As in P-3m1, sheet, 1 layer by r2SCAN+D3(BJ) -> cleavage energy 0.3 J/m²
Sn$_{2}$Mo$_{2}$S$_{5}$Se$_{3}$ in Cm, ultrathin sheet, 2-layer-thick film by PET-MAD-S 1.6+D3(BJ) (machine-learned potential) -> cleavage energy 0.4 J/m²
Sn$_{2}$Se$_{3}$ (tin sesquiselenide) in R$\bar{3}$m, ultrathin sheet, 3-layer-thick film by PBEsol+D3(BJ) (remark: doubtful) -> cleavage energy 0.7 J/m²
tetragonal antiperovskite Li$_{2}$HOCl, ultrathin sheet, 3-layer-thick film by LDA -> cleavage energy 1.8 J/m²